Formula & Symmetry & Theory & Remark & Result \\
\hline
Be2Si2As3P & C2 & r2SCAN + SOC & - & ratio of electrical conductivity to relaxation time at 600 K without doping 5.1e-05 ×10¹⁸ per Ω m s; ratio of electrical conductivity to relaxation time at 900 K without doping 0.0053 ×10¹⁸ per Ω m s \\
KCu3Se2 & C2/m & r2SCAN + SOC & The undoped crystal's own electrons and holes change the coefficient by 10 μV/K or more up to 10¹⁹ per cm³ at 600 K and up to 10²⁰ at 900 K, and the second set's often at heavier doping and lower temperature too. Those values, of which some even have their sign reversed, hang on the gap, and on giving electrons and holes the same relaxation time. r2SCAN usually makes a gap too narrow. HSE06 gives these bands a gap of 1.02 eV & relaxation-time-normalized electrical conductivity of the undoped crystal along its most conductive axis at 300 K 0.0021 ×10¹⁸ per Ω m s; relaxation-time-normalized electrical conductivity of the undoped crystal along its most conductive axis at 600 K 0.18 ×10¹⁸ per Ω m s; relaxation-time-normalized electrical conductivity of the undoped crystal along its most conductive axis at 900 K 1.0 ×10¹⁸ per Ω m s; undoped σ/τ along the second-best conducting axis at 300 K 0.0016 ×10¹⁸ per Ω m s; undoped σ/τ along the second-best conducting axis at 600 K 0.17 ×10¹⁸ per Ω m s; undoped σ/τ along the second-best conducting axis at 900 K 0.94 ×10¹⁸ per Ω m s \\
perovskite lanthanum tungsten nitride & - & HSE06 + SOC & - & ratio of electrical conductivity to relaxation time at 900 K without doping 0.00014 ×10¹⁸ per Ω m s \\
alpha-HgI2 & P42/nmc & r2SCAN + SOC & - & σa/τ (undoped, 600 K) 2.5e-05 ×10¹⁸ per Ω m s; σa/τ (undoped, 900 K) 0.0025 ×10¹⁸ per Ω m s; relaxation-time-normalized electrical conductivity of the undoped crystal parallel to the c axis at 600 K 1.9e-05 ×10¹⁸ per Ω m s; relaxation-time-normalized electrical conductivity of the undoped crystal parallel to the c axis at 900 K 0.0019 ×10¹⁸ per Ω m s \\
PbNb3S6 & P63/mcm & HSE06 + SOC & - & σa/τ (undoped, 300 K) 170 ×10¹⁸ per Ω m s; σa/τ (undoped, 600 K) 160 ×10¹⁸ per Ω m s; σa/τ (undoped, 900 K) 160 ×10¹⁸ per Ω m s; relaxation-time-normalized electrical conductivity of the undoped crystal parallel to the c axis at 300 K 4.9 ×10¹⁸ per Ω m s; relaxation-time-normalized electrical conductivity of the undoped crystal parallel to the c axis at 600 K 4.9 ×10¹⁸ per Ω m s; relaxation-time-normalized electrical conductivity of the undoped crystal parallel to the c axis at 900 K 4.9 ×10¹⁸ per Ω m s \\
NH4AgMoS4 & I-4 & r2SCAN + SOC & The undoped crystal's own electrons and holes change the coefficient by 10 μV/K or more up to 10¹⁸ per cm³ at 900 K, and the second set's often at heavier doping and lower temperature too. Those values hang on the gap, and on giving electrons and holes the same relaxation time. r2SCAN usually makes a gap too narrow. HSE06 gives these bands a gap of 2.02 eV & ratio of electrical conductivity to relaxation time at 900 K without doping 0.0024 ×10¹⁸ per Ω m s \\
anti-Ruddlesden-Popper Ca4Sb2O & I4/mmm & HSE06 + SOC & - & ratio of electrical conductivity to relaxation time at 900 K without doping 0.0010 ×10¹⁸ per Ω m s \\
RbYTe2 & P63/mmc & HSE06 + SOC & - & ratio of electrical conductivity to relaxation time at 900 K without doping 0.00021 ×10¹⁸ per Ω m s \\
Ag2Se & P212121 & r2SCAN + SOC & The undoped crystal's own electrons and holes change the coefficient by 10 μV/K or more up to 10²⁰ per cm³ at 300 K, up to 10²⁰ at 600 K and up to 10²¹ at 900 K, and the second set's often at heavier doping and lower temperature too. Those values, of which some even have their sign reversed, hang on the overlap, and on giving electrons and holes the same relaxation time. r2SCAN can close a real gap. HSE06 gives these bands no gap & relaxation-time-normalized electrical conductivity of the undoped crystal parallel to the c axis at 300 K 3.5 ×10¹⁸ per Ω m s; relaxation-time-normalized electrical conductivity of the undoped crystal parallel to the c axis at 600 K 5.9 ×10¹⁸ per Ω m s; relaxation-time-normalized electrical conductivity of the undoped crystal parallel to the c axis at 900 K 8.7 ×10¹⁸ per Ω m s \\
lead(II) sulfide & Pnma & r2SCAN + SOC & The undoped crystal's own electrons and holes change the coefficient by 10 μV/K or more up to 10¹⁸ per cm³ at 900 K, and the second set's often at heavier doping and lower temperature too. Those values hang on the gap, and on giving electrons and holes the same relaxation time. r2SCAN usually makes a gap too narrow. HSE06 gives these bands a gap of 1.31 eV & σa/τ (undoped, 600 K) 0.00016 ×10¹⁸ per Ω m s; σa/τ (undoped, 900 K) 0.014 ×10¹⁸ per Ω m s; intrinsic b-axis conductivity normalised by the relaxation time τ at 600 K 0.00029 ×10¹⁸ per Ω m s; intrinsic b-axis conductivity normalised by the relaxation time τ at 900 K 0.018 ×10¹⁸ per Ω m s; relaxation-time-normalized electrical conductivity of the undoped crystal parallel to the c axis at 600 K 0.00024 ×10¹⁸ per Ω m s; relaxation-time-normalized electrical conductivity of the undoped crystal parallel to the c axis at 900 K 0.014 ×10¹⁸ per Ω m s \\
Lu3BiO3 & C2/m & HSE06 + SOC & - & relaxation-time-normalized electrical conductivity of the undoped crystal along its most conductive axis at 300 K 0.0027 ×10¹⁸ per Ω m s; relaxation-time-normalized electrical conductivity of the undoped crystal along its most conductive axis at 600 K 0.72 ×10¹⁸ per Ω m s; relaxation-time-normalized electrical conductivity of the undoped crystal along its most conductive axis at 900 K 5.3 ×10¹⁸ per Ω m s; undoped σ/τ along the second-best conducting axis at 300 K 0.00024 ×10¹⁸ per Ω m s; undoped σ/τ along the second-best conducting axis at 600 K 0.045 ×10¹⁸ per Ω m s; undoped σ/τ along the second-best conducting axis at 900 K 0.27 ×10¹⁸ per Ω m s \\
La3AgO6 & P2/m & r2SCAN + SOC & The undoped crystal's own electrons and holes change the coefficient by 10 μV/K or more up to 10¹⁸ per cm³ at 900 K, and the second set's often at heavier doping and lower temperature too. Those values hang on the gap, and on giving electrons and holes the same relaxation time. r2SCAN usually makes a gap too narrow. HSE06 gives these bands a gap of 2.47 eV & relaxation-time-normalized electrical conductivity of the undoped crystal along its most conductive axis at 900 K 0.0032 ×10¹⁸ per Ω m s; undoped σ/τ along the second-best conducting axis at 900 K 0.0015 ×10¹⁸ per Ω m s; smallest eigenvalue of the σ/τ tensor at zero doping and 900 K 0.00042 ×10¹⁸ per Ω m s \\
CuPt-ordered Ga2AsP & R3m & HSE06 + SOC & - & ratio of electrical conductivity to relaxation time at 900 K without doping 0.00010 ×10¹⁸ per Ω m s \\
Ag5VO4F2 & Amm2 & r2SCAN + SOC & The undoped crystal's own electrons and holes change the coefficient by 10 μV/K or more up to 10¹⁹ per cm³ at 900 K, and the second set's often at heavier doping and lower temperature too. Those values hang on the gap, and on giving electrons and holes the same relaxation time. r2SCAN usually makes a gap too narrow. HSE06 gives these bands a gap of 1.97 eV & σa/τ (undoped, 600 K) 0.00080 ×10¹⁸ per Ω m s; σa/τ (undoped, 900 K) 0.032 ×10¹⁸ per Ω m s; intrinsic b-axis conductivity normalised by the relaxation time τ at 600 K 0.00042 ×10¹⁸ per Ω m s; intrinsic b-axis conductivity normalised by the relaxation time τ at 900 K 0.019 ×10¹⁸ per Ω m s; relaxation-time-normalized electrical conductivity of the undoped crystal parallel to the c axis at 600 K 0.00070 ×10¹⁸ per Ω m s; relaxation-time-normalized electrical conductivity of the undoped crystal parallel to the c axis at 900 K 0.029 ×10¹⁸ per Ω m s \\
Ba9Ge4O & I4/m & r2SCAN + SOC & The undoped crystal's own electrons and holes change the coefficient by 10 μV/K or more up to 10¹⁸ per cm³ at 300 K, up to 10²⁰ at 600 K and up to 10²⁰ at 900 K, and the second set's often at heavier doping and lower temperature too. Those values, of which some even have their sign reversed, hang on the gap, and on giving electrons and holes the same relaxation time. r2SCAN usually makes a gap too narrow. HSE06 gives these bands a gap of 0.39 eV & σa/τ (undoped, 300 K) 0.0050 ×10¹⁸ per Ω m s; σa/τ (undoped, 600 K) 0.35 ×10¹⁸ per Ω m s; σa/τ (undoped, 900 K) 1.7 ×10¹⁸ per Ω m s; relaxation-time-normalized electrical conductivity of the undoped crystal parallel to the c axis at 300 K 0.0053 ×10¹⁸ per Ω m s; relaxation-time-normalized electrical conductivity of the undoped crystal parallel to the c axis at 600 K 0.41 ×10¹⁸ per Ω m s; relaxation-time-normalized electrical conductivity of the undoped crystal parallel to the c axis at 900 K 2.0 ×10¹⁸ per Ω m s \\
La2BiCuS5 & Pnma & r2SCAN + SOC & The undoped crystal's own electrons and holes change the coefficient by 10 μV/K or more up to 10¹⁸ per cm³ at 900 K, and the second set's often at heavier doping and lower temperature too. Those values hang on the gap, and on giving electrons and holes the same relaxation time. r2SCAN usually makes a gap too narrow. HSE06 gives these bands a gap of 1.56 eV & ratio of electrical conductivity to relaxation time at 600 K without doping 0.00011 ×10¹⁸ per Ω m s; ratio of electrical conductivity to relaxation time at 900 K without doping 0.0071 ×10¹⁸ per Ω m s \\
Pd(AsF6)2 & P-1 & r2SCAN + SOC & The undoped crystal's own electrons and holes change the coefficient by 10 μV/K or more up to 10¹⁹ per cm³ at 600 K and up to 10²⁰ at 900 K, and the second set's often at heavier doping and lower temperature too. Those values, of which some even have their sign reversed, hang on the gap, and on giving electrons and holes the same relaxation time. r2SCAN usually makes a gap too narrow. HSE06 gives these bands a gap of 2.97 eV; The holes are so heavy that they may hop rather than move in bands, which the calculation assumes & ratio of electrical conductivity to relaxation time at 600 K without doping 0.0011 ×10¹⁸ per Ω m s; ratio of electrical conductivity to relaxation time at 900 K without doping 0.028 ×10¹⁸ per Ω m s \\
Ba3Hf2Se7 & I4/mmm & r2SCAN + SOC & The undoped crystal's own electrons and holes change the coefficient by 10 μV/K or more up to 10¹⁸ per cm³ at 600 K and up to 10¹⁹ at 900 K, and the second set's often at heavier doping and lower temperature too. Those values, of which some even have their sign reversed, hang on the gap, and on giving electrons and holes the same relaxation time. r2SCAN usually makes a gap too narrow. HSE06 gives these bands a gap of 0.94 eV & ratio of electrical conductivity to relaxation time at 300 K without doping 2.3e-05 ×10¹⁸ per Ω m s; ratio of electrical conductivity to relaxation time at 600 K without doping 0.024 ×10¹⁸ per Ω m s; ratio of electrical conductivity to relaxation time at 900 K without doping 0.32 ×10¹⁸ per Ω m s \\
W3MoTe2Se6 & P-6m2 & HSE06 + SOC & - & σa/τ (undoped, 600 K) 0.00068 ×10¹⁸ per Ω m s; σa/τ (undoped, 900 K) 0.035 ×10¹⁸ per Ω m s \\
CsAuTe & Pmma & HSE06 + SOC & - & σa/τ (undoped, 900 K) 0.00036 ×10¹⁸ per Ω m s; intrinsic b-axis conductivity normalised by the relaxation time τ at 900 K 0.00012 ×10¹⁸ per Ω m s; relaxation-time-normalized electrical conductivity of the undoped crystal parallel to the c axis at 900 K 8.5e-05 ×10¹⁸ per Ω m s \\
D024 TiPt3 & P63/mmc & r2SCAN + SOC & The undoped crystal's own electrons and holes change the coefficient by 10 μV/K or more up to 10²¹ per cm³ at 300 K, up to 10²¹ at 600 K and up to 10²¹ at 900 K, and the second set's often at heavier doping and lower temperature too. Those values, of which some even have their sign reversed, hang on the overlap, and on giving electrons and holes the same relaxation time. HSE06 gives these bands no gap & ratio of electrical conductivity to relaxation time at 300 K without doping 30 ×10¹⁸ per Ω m s; ratio of electrical conductivity to relaxation time at 600 K without doping 40 ×10¹⁸ per Ω m s; ratio of electrical conductivity to relaxation time at 900 K without doping 53 ×10¹⁸ per Ω m s \\
CdInAsS & R3m & r2SCAN + SOC & The undoped crystal's own electrons and holes change the coefficient by 10 μV/K or more up to 10¹⁸ per cm³ at 600 K and up to 10¹⁹ at 900 K, and the second set's often at heavier doping and lower temperature too. Those values, of which some even have their sign reversed, hang on the gap, and on giving electrons and holes the same relaxation time. r2SCAN usually makes a gap too narrow. HSE06 gives these bands a gap of 0.80 eV & σa/τ (undoped, 300 K) 0.00011 ×10¹⁸ per Ω m s; σa/τ (undoped, 600 K) 0.029 ×10¹⁸ per Ω m s; σa/τ (undoped, 900 K) 0.25 ×10¹⁸ per Ω m s; relaxation-time-normalized electrical conductivity of the undoped crystal parallel to the c axis at 300 K 5.6e-05 ×10¹⁸ per Ω m s; relaxation-time-normalized electrical conductivity of the undoped crystal parallel to the c axis at 600 K 0.018 ×10¹⁸ per Ω m s; relaxation-time-normalized electrical conductivity of the undoped crystal parallel to the c axis at 900 K 0.16 ×10¹⁸ per Ω m s \\
Al2SbAs & I-42d & HSE06 + SOC & - & ratio of electrical conductivity to relaxation time at 900 K without doping 0.00024 ×10¹⁸ per Ω m s \\
Ba2SiP2 & P21/c & r2SCAN + SOC & The undoped crystal's own electrons and holes change the coefficient by 10 μV/K or more up to 10¹⁸ per cm³ at 600 K and up to 10¹⁹ at 900 K, and the second set's often at heavier doping and lower temperature too. Those values, of which some even have their sign reversed, hang on the gap, and on giving electrons and holes the same relaxation time. r2SCAN usually makes a gap too narrow. HSE06 gives these bands a gap of 0.80 eV & smallest eigenvalue of the σ/τ tensor at zero doping and 300 K 3.2e-05 ×10¹⁸ per Ω m s; smallest eigenvalue of the σ/τ tensor at zero doping and 600 K 0.018 ×10¹⁸ per Ω m s; smallest eigenvalue of the σ/τ tensor at zero doping and 900 K 0.19 ×10¹⁸ per Ω m s \\